{"compound": "Cs2BiTaO6", "space_group": "Fm-3m", "method": "HSE06", "calculated lowest direct bandgap [eV]": 1.17}
{"compound": "Ca₅O(O₂)₄", "space_group": "R-3m", "method": "HSE06", "calculated lowest direct bandgap [eV]": 4.60, "ρ [g/cm³]": 2.95, "E_compound − E_competing phases [meV per atom]": 108}
{"compound": "Hg₃HfCl₆", "space_group": "C2/m", "method": "HSE06+D3", "calculated lowest direct bandgap [eV]": 3.11, "ρ [g/cm³]": 6.27, "E_compound − E_competing phases [meV per atom]": -14}
{"compound": "HgSO₄", "space_group": "C2", "method": "r2SCANh", "calculated lowest direct bandgap [eV]": 4.07, "ρ [g/cm³]": 5.44, "E_compound − E_competing phases [meV per atom]": 45, "expt.": "HgSO4 (Pmn21): density = 6.47 g/cm³"}
{"compound": "RbSnBr₂F", "space_group": "Cm", "method": "HSE06", "calculated lowest direct bandgap [eV]": 2.64, "ρ [g/cm³]": 3.61, "E_compound − E_competing phases [meV per atom]": 29}
{"compound": "KNO₂", "space_group": "Cm", "method": "r2SCAN", "calculated lowest direct bandgap [eV]": 3.01}
{"compound": "Mg(BF₄)I", "space_group": "P3", "method": "HSE06", "calculated lowest direct bandgap [eV]": 5.06}
{"compound": "MnMoO₄F₂", "space_group": "P1", "method": "r2SCAN+U", "calculated lowest direct bandgap [eV]": 1.75}
{"compound": "NaBiTe₂", "space_group": "R-3m", "method": "r2SCAN+rVV10", "calculated lowest direct bandgap [eV]": 1.65}
{"compound": "KFeS₂", "space_group": "C2/c", "method": "HSE06", "calculated lowest direct bandgap [eV]": 2.72, "ρ [g/cm³]": 2.50, "expt.": "density = 2.563 g/cm³"}
{"compound": "Pb₂ZnF₆", "space_group": "P-3m1", "method": "HSE06", "calculated lowest direct bandgap [eV]": 5.82, "ρ [g/cm³]": 8.07, "E_compound − E_competing phases [meV per atom]": 82}
{"compound": "Rb₂MgS₂", "space_group": "Ibam", "method": "HSEsol", "calculated lowest direct bandgap [eV]": 4.00, "ρ [g/cm³]": 2.94, "E_compound − E_competing phases [meV per atom]": -36}
{"compound": "RbGe₃AsS₅", "space_group": "Cc", "method": "HSE06", "calculated lowest direct bandgap [eV]": 2.17}
{"compound": "CrF₂", "space_group": "P2₁/c", "method": "PBE0", "calculated lowest direct bandgap [eV]": 4.86, "ρ [g/cm³]": 3.73, "expt.": "density = 3.79 g/cm³ (298 K)"}
{"compound": "CsTaO3", "space_group": "Pmma", "method": "HSE06", "calculated lowest direct bandgap [eV]": 4.60}
{"compound": "NiO(OH)", "space_group": "C2/c", "method": "r2SCAN+U", "calculated lowest direct bandgap [eV]": 0.75}
{"compound": "Li₃BeH₅", "space_group": "P-43m", "method": "r2SCAN", "calculated lowest direct bandgap [eV]": 4.75}
{"compound": "TlReO₄", "space_group": "Pnma", "method": "HSE06", "calculated lowest direct bandgap [eV]": 4.69}
{"compound": "Cs2Nb2OSe5", "space_group": "P21", "method": "r2SCAN+rVV10", "calculated lowest direct bandgap [eV]": 1.21}
{"compound": "AuCOCl", "space_group": "Cmcm", "method": "HSE06", "calculated lowest direct bandgap [eV]": 3.80}
{"compound": "Ba₃B₆O₁₁F₂", "space_group": "P2₁", "method": "HSE06", "calculated lowest direct bandgap [eV]": 7.08}
{"compound": "Mn3O(CN2)2", "space_group": "R-3m", "method": "HSE06", "calculated lowest direct bandgap [eV]": 3.67}
{"compound": "LiZnP", "space_group": "F-43m", "method": "HSE06", "calculated lowest direct bandgap [eV]": 2.58}
{"compound": "SiCCl₂F₆", "space_group": "P2₁", "method": "r2SCAN+rVV10", "calculated lowest direct bandgap [eV]": 5.92}
{"compound": "Li₄GeO₃(O₂)", "space_group": "Pm", "method": "HSE06", "calculated lowest direct bandgap [eV]": 4.08}
{"compound": "Cs₂LiAuO₂", "space_group": "Fmmm", "method": "HSE06", "calculated lowest direct bandgap [eV]": 2.93}
{"compound": "Rb₂Pb(TeO₃)₂", "space_group": "R-3m", "method": "HSE06", "calculated lowest direct bandgap [eV]": 4.05}
{"compound": "LaGdF₆", "space_group": "P-6m2", "method": "HSE06", "calculated lowest direct bandgap [eV]": 8.89, "ρ [g/cm³]": 6.53}
{"compound": "antifluorite Rb2O", "space_group": "Fm-3m", "method": "HSE06", "calculated lowest direct bandgap [eV]": 3.50}
{"compound": "Na₂Pb₂O₅", "space_group": "P2₁/m", "method": "r2SCAN", "calculated lowest direct bandgap [eV]": 1.25}
{"compound": "SrYbF4", "space_group": "I41/amd", "method": "HSE06", "calculated lowest direct bandgap [eV]": 2.14}
{"compound": "Cs₂SnO₃", "space_group": "Cmcm", "method": "HSE06", "calculated lowest direct bandgap [eV]": 4.18}